Calculated properties

Calculations on KScO2 [R-3m] with DFT-r2SCAN yield a phonon-renormalised electron mass (Fröhlich polaron) of 1.420 m0, a Fröhlich electron–LO-phonon coupling constant α for the conduction band of 2.70, a binding energy of the large electron polaron of 200.6 meV, a Fröhlich αh of 3.67 and a Fröhlich polaron binding energy for holes of 272.3 meV.
Calculations on CaYPd4Au2 [I4/mmm] with DFT-PBEsol yield a calculated VBM–CBM gap of 0.0 eV.